Simulation summary

formula, symmetry, system, theory, mask's difference in best focus between two pitches [nm], contrast of the mask's dense lines [%]
orthorhombic Bi1 Cu3 O7 Pb2, "Pmmm, No. 47", gap: HSE06, "Meep, on r²SCAN", 6.1, 98.3